First-principles data

Q: What does PW91 give for cristobalite-like germanium(IV) selenide (space group I4̄2d, no. 122)?
A: The direction-averaged hole mass mh (harmonic mean) is 0.402 m0.

In experiments on Si (phase not stated) at ambient pressure, the hole mass is 0.16 m_e (lowest hole mass).
Q: What does WC give for hexagonal diamond elemental silicon (space group P6₃/mmc, no. 194) (at 2 GPa)?
A: The direction-averaged hole mass mh (harmonic mean) is 0.268 m0.

Q: What does TPSS give for Al₃PAs₂ (space group P3m1, no. 156)?
A: The direction-averaged hole mass mh (harmonic mean) is 0.289 m0.

Task: estimate the DFT-PBE result for GeSi₃ (space group Cm, no. 8).
Answer: direction-averaged hole mass mh (harmonic mean) 0.189 m0

Q: What does DFT (LDA) give for ZnSiN₂ (zinc silicon nitride) (space group R3m, no. 160)?
A: The direction-averaged hole mass mh (harmonic mean) is 0.619 m0.

Task: estimate the DFT-r2SCAN result for MgGeN₂ (magnesium germanium nitride) (space group P3m1, no. 156) (remark: doubtful).
Answer: direction-averaged hole mass mh (harmonic mean) 0.627 m0

Q: What does revPBE+D3 give for tetragonal rutile stannic oxide (remark: doubtful: the gap is so narrow that the bands may be inverted)?
A: The direction-averaged hole mass mh (harmonic mean) is 1.558 m0.

Task: estimate the PBE+D3(BJ) result for Mg₂ZnO₃ (space group I4/mmm, no. 139).
Answer: direction-averaged hole mass mh (harmonic mean) 0.848 m0

Q: What does DFT-PBE give for ZrTi₃O₈ (space group P1, no. 1) (-1% biaxial strain in the (001) plane) (remark: doubtful)?
A: The direction-averaged hole mass mh (harmonic mean) is 3.073 m0.

Task: estimate the DFT-PBE result for zinc-blende BP (space group F-43m) (at 4 GPa).
Answer: direction-averaged hole mass mh (harmonic mean) 0.282 m0

Task: estimate the DFT-PBEsol result for AgAu₃O₂ (space group R3̄m, no. 166).
Answer: direction-averaged hole mass mh (harmonic mean) 0.301 m0, arithmetic mean of the Voigt and Reuss shear moduli 10.17 GPa, Young's modulus E in the Hill approximation 29.21 GPa, elastic stiffness coefficient c11 99.77 GPa and elastic stiffness coefficient c12 64.51 GPa

Q: What does DFT-PBEsol give for Cs₂Ni₃P₂I₂ (space group Fmm2, no. 42) (remark: doubtful)?
A: The direction-averaged hole mass mh (harmonic mean) is 4.243 m0.

Q: What does AM05 give for LuTaO4 (space group P-4m2)?
A: The direction-averaged hole mass mh (harmonic mean) is 1.414 m0.

Task: estimate the DFT (LDA) result for KLaS₂ (potassium lanthanum sulfide) (space group R3̄m, no. 166).
Answer: direction-averaged hole mass mh (harmonic mean) 0.748 m0

Task: estimate the DFT-PBE result for an atomically thin sheet of SrBi₂O₄ (-0.75% biaxial strain in its plane).
Answer: direction-averaged hole mass mh (harmonic mean) 2.411 m0, energy difference ΔE with respect to the unstrained lattice 0.798 meV per atom and average in-plane stress σ2D (+ tensile, − compressive) -0.567 N/m

Q: What does PBE+D3(BJ) give for MoWSe₄ (space group P3̄m1, no. 164)?
A: The direction-averaged hole mass mh (harmonic mean) is 0.943 m0.

Q: What does DFT-PBEsol give for RbSe₃Cl (space group R3m, no. 160) (remark: doubtful)?
A: The direction-averaged hole mass mh (harmonic mean) is 1.854 m0.

Measurements on unstrained ZnSe (zincblende, F-43m) find a hole mass of 0.6 m_e.
Q: What does r2SCAN+D3(BJ) give for ZnSe (zinc(II) selenide) (+1.5% biaxial strain in the (001) plane, other dimensions held)?
A: The direction-averaged hole mass mh (harmonic mean) is 0.275 m0, the energy difference ΔE with respect to the unstrained lattice is 4.719 meV per atom and the average in-plane stress (tensile positive) is 2.079 GPa.

Task: estimate the DFT (LDA) result for HgZn₅Se₂Te₄ (space group P3m1, no. 156) (remark: doubtful: the gap is so narrow that the bands may be inverted).
Answer: direction-averaged hole mass mh (harmonic mean) 0.130 m0

Q: What does WC give for B1 sodium bromide (-1.5% biaxial strain in the (110) plane, other dimensions held)?
A: The direction-averaged hole mass mh (harmonic mean) is 1.031 m0.

Task: estimate the DFT-PBE result for NaYSe₂ (space group R3̄m, no. 166).
Answer: direction-averaged hole mass mh (harmonic mean) 0.440 m0

Experimentally, unstrained BN (cubic, F-43m) has a shear modulus of 409 GPa and a Young's modulus of 850 GPa (ceramic, 298 K).
Q: What does DFT-PBEsol give for cubic boron nitride (-1% biaxial strain in the (111) plane)?
A: The direction-averaged hole mass mh (harmonic mean) is 0.534 m0, the arithmetic mean of the Voigt and Reuss shear moduli is 402.7 GPa, the Young's modulus E in the Hill approximation is 911.3 GPa, the energy difference ΔE with respect to the unstrained lattice is 4.051 meV per atom and the average in-plane stress (tensile positive) is -11.16 GPa.

Q: What does GLLB-SC give for LiAlSn₂As₄ (space group I4̄, no. 82) (at 3 GPa)?
A: The direction-averaged hole mass mh (harmonic mean) is 0.219 m0.

Task: estimate the GLLB-SC result for AlBP2 (space group P3m1).
Answer: direction-averaged hole mass mh (harmonic mean) 0.431 m0